Computed values

Ag<sub>2</sub>Br<sub>13</sub> [P-1] | r2SCAN+rVV10 | plasma frequency: 1.93 eV | rms Fermi velocity: 3.71 ×10⁵ m/s | resistivity times mean free path: 51.3 ×10⁻¹⁶ Ω m² | lowest plasma frequency: 0.29 eV | highest plasma frequency: 3.12 eV | resistivity times mean free path along best axis: 20.0 ×10⁻¹⁶ Ω m²
C15 CaPt<sub>2</sub> | r2SCAN meta-GGA | plasma frequency: 4.85 eV | rms Fermi velocity: 4.95 ×10⁵ m/s | resistivity times mean free path: 11.4 ×10⁻¹⁶ Ω m²
Ti4Fe2Si5 [Ibam] | r2SCAN meta-GGA | plasma frequency: 1.66 eV | rms Fermi velocity: 1.78 ×10⁵ m/s | resistivity times mean free path: 34.2 ×10⁻¹⁶ Ω m² | lowest plasma frequency: 1.14 eV | highest plasma frequency: 2.07 eV | resistivity times mean free path along best axis: 23.7 ×10⁻¹⁶ Ω m²
Rh2PdGe2 [P4/mbm] | r2SCAN meta-GGA | plasma frequency: 4.33 eV | rms Fermi velocity: 5.20 ×10⁵ m/s | resistivity times mean free path: 14.8 ×10⁻¹⁶ Ω m² | lowest plasma frequency: 3.88 eV | highest plasma frequency: 5.12 eV | resistivity times mean free path along best axis: 10.9 ×10⁻¹⁶ Ω m²
Ba<sub>4</sub>GdMn<sub>3</sub>O<sub>12</sub> [R-3m] | r2SCAN+U | plasma frequency: 0.73 eV | rms Fermi velocity: 0.77 ×10⁵ m/s | resistivity times mean free path: 77.1 ×10⁻¹⁶ Ω m² | lowest plasma frequency: 0.47 eV | highest plasma frequency: 0.82 eV | resistivity times mean free path along best axis: 61.7 ×10⁻¹⁶ Ω m²
Sc<sub>3</sub>IrGaAl<sub>2</sub>Ge<sub>2</sub> [Amm2] | r2SCAN meta-GGA | plasma frequency: 2.78 eV | rms Fermi velocity: 4.33 ×10⁵ m/s | resistivity times mean free path: 28.9 ×10⁻¹⁶ Ω m² | lowest plasma frequency: 2.61 eV | highest plasma frequency: 3.02 eV | resistivity times mean free path along best axis: 21.1 ×10⁻¹⁶ Ω m²
MgZrPt<sub>2</sub>Bi<sub>2</sub> [I-42d] | r2SCAN meta-GGA | plasma frequency: 0.35 eV | rms Fermi velocity: 2.38 ×10⁵ m/s | resistivity times mean free path: 997 ×10⁻¹⁶ Ω m² | lowest plasma frequency: 0.28 eV | highest plasma frequency: 0.38 eV | resistivity times mean free path along best axis: 868 ×10⁻¹⁶ Ω m²
Ba<sub>4</sub>ZnBi<sub>8</sub> [Pmm2] | r2SCAN+rVV10 | plasma frequency: 3.59 eV | rms Fermi velocity: 7.49 ×10⁵ m/s | resistivity times mean free path: 31.4 ×10⁻¹⁶ Ω m² | lowest plasma frequency: 0.89 eV | highest plasma frequency: 4.62 eV | resistivity times mean free path along best axis: 19.9 ×10⁻¹⁶ Ω m²
La<sub>4</sub>Ce<sub>3</sub>YN<sub>8</sub> [R-3m] | r2SCAN meta-GGA | plasma frequency: 2.68 eV | rms Fermi velocity: 3.08 ×10⁵ m/s | resistivity times mean free path: 28.5 ×10⁻¹⁶ Ω m² | lowest plasma frequency: 2.52 eV | highest plasma frequency: 2.75 eV | resistivity times mean free path along best axis: 26.9 ×10⁻¹⁶ Ω m²
SrIr<sub>5</sub>Zn<sub>7</sub> [Imm2] | r2SCAN meta-GGA | plasma frequency: 2.61 eV | rms Fermi velocity: 3.01 ×10⁵ m/s | resistivity times mean free path: 25.3 ×10⁻¹⁶ Ω m² | lowest plasma frequency: 1.90 eV | highest plasma frequency: 3.54 eV | resistivity times mean free path along best axis: 15.9 ×10⁻¹⁶ Ω m²
AgZnAl6 [Amm2] | r2SCAN meta-GGA | plasma frequency: 9.73 eV | rms Fermi velocity: 13.0 ×10⁵ m/s | resistivity times mean free path: 7.14 ×10⁻¹⁶ Ω m² | lowest plasma frequency: 8.99 eV | highest plasma frequency: 11.00 eV | resistivity times mean free path along best axis: 5.65 ×10⁻¹⁶ Ω m²
Sm<sub>4</sub>MgRh [F-43m] | r2SCAN meta-GGA | plasma frequency: 1.60 eV | rms Fermi velocity: 1.96 ×10⁵ m/s | resistivity times mean free path: 41.2 ×10⁻¹⁶ Ω m²
Ni<sub>5</sub>Pd<sub>4</sub> [I4/mmm] | r2SCAN meta-GGA | plasma frequency: 6.20 eV | rms Fermi velocity: 3.99 ×10⁵ m/s | resistivity times mean free path: 7.27 ×10⁻¹⁶ Ω m² | lowest plasma frequency: 6.19 eV | highest plasma frequency: 6.20 eV | resistivity times mean free path along best axis: 6.71 ×10⁻¹⁶ Ω m²
Pd<sub>3</sub>Sn [Pmmn] | r2SCAN meta-GGA | plasma frequency: 6.01 eV | rms Fermi velocity: 7.86 ×10⁵ m/s | resistivity times mean free path: 10.9 ×10⁻¹⁶ Ω m² | lowest plasma frequency: 5.18 eV | highest plasma frequency: 6.61 eV | resistivity times mean free path along best axis: 9.02 ×10⁻¹⁶ Ω m²
Na<sub>3</sub>Tl<sub>5</sub> [I4/mmm] | r2SCAN meta-GGA | plasma frequency: 6.07 eV | rms Fermi velocity: 9.12 ×10⁵ m/s | resistivity times mean free path: 12.8 ×10⁻¹⁶ Ω m² | lowest plasma frequency: 4.87 eV | highest plasma frequency: 6.59 eV | resistivity times mean free path along best axis: 11.3 ×10⁻¹⁶ Ω m²
BaAg<sub>2</sub>BiAs [P4/nmm] | r2SCAN+rVV10 | plasma frequency: 4.43 eV | rms Fermi velocity: 9.19 ×10⁵ m/s | resistivity times mean free path: 25.0 ×10⁻¹⁶ Ω m² | lowest plasma frequency: 1.15 eV | highest plasma frequency: 5.37 eV | resistivity times mean free path along best axis: 17.2 ×10⁻¹⁶ Ω m²
RbCr<sub>4</sub>TiSe<sub>8</sub> [C2/m] | r2SCAN meta-GGA | plasma frequency: 0.30 eV | rms Fermi velocity: 1.01 ×10⁵ m/s | resistivity times mean free path: 622 ×10⁻¹⁶ Ω m² | lowest plasma frequency: 0.23 eV | highest plasma frequency: 0.36 eV | resistivity times mean free path along best axis: 487 ×10⁻¹⁶ Ω m²
CaLa<sub>3</sub>Pd<sub>12</sub> [P4/mmm] | r2SCAN meta-GGA | plasma frequency: 4.01 eV | rms Fermi velocity: 6.51 ×10⁵ m/s | resistivity times mean free path: 20.8 ×10⁻¹⁶ Ω m² | lowest plasma frequency: 3.94 eV | highest plasma frequency: 4.04 eV | resistivity times mean free path along best axis: 18.9 ×10⁻¹⁶ Ω m²
BaMgAl [I4/mmm] | r2SCAN meta-GGA | plasma frequency: 3.00 eV | rms Fermi velocity: 4.33 ×10⁵ m/s | resistivity times mean free path: 25.7 ×10⁻¹⁶ Ω m² | lowest plasma frequency: 1.20 eV | highest plasma frequency: 3.58 eV | resistivity times mean free path along best axis: 18.2 ×10⁻¹⁶ Ω m²
CeFe2Ge2 [I4/mmm, no. 139] | r2SCAN meta-GGA | plasma frequency: 2.24 eV | rms Fermi velocity: 3.02 ×10⁵ m/s | resistivity times mean free path: 31.3 ×10⁻¹⁶ Ω m² | lowest plasma frequency: 1.75 eV | highest plasma frequency: 2.45 eV | resistivity times mean free path along best axis: 26.0 ×10⁻¹⁶ Ω m²
Nb<sub>2</sub>Te<sub>3</sub>S [P3m1] | r2SCAN+rVV10 | plasma frequency: 1.42 eV | rms Fermi velocity: 2.03 ×10⁵ m/s | resistivity times mean free path: 57.7 ×10⁻¹⁶ Ω m² | lowest plasma frequency: 0.40 eV | highest plasma frequency: 1.71 eV | resistivity times mean free path along best axis: 40.2 ×10⁻¹⁶ Ω m²
HfCoPdZn [F-43m] | r2SCAN meta-GGA | plasma frequency: 3.89 eV | rms Fermi velocity: 5.09 ×10⁵ m/s | resistivity times mean free path: 17.2 ×10⁻¹⁶ Ω m²
Sc<sub>2</sub>Ag [Pnma] | r2SCAN meta-GGA | plasma frequency: 1.64 eV | rms Fermi velocity: 1.90 ×10⁵ m/s | resistivity times mean free path: 38.7 ×10⁻¹⁶ Ω m² | lowest plasma frequency: 1.21 eV | highest plasma frequency: 2.02 eV | resistivity times mean free path along best axis: 28.9 ×10⁻¹⁶ Ω m²
MgZrZn<sub>10</sub> [Pmmm] | r2SCAN meta-GGA | plasma frequency: 4.24 eV | rms Fermi velocity: 6.62 ×10⁵ m/s | resistivity times mean free path: 20.0 ×10⁻¹⁶ Ω m² | lowest plasma frequency: 3.30 eV | highest plasma frequency: 4.73 eV | resistivity times mean free path along best axis: 17.6 ×10⁻¹⁶ Ω m²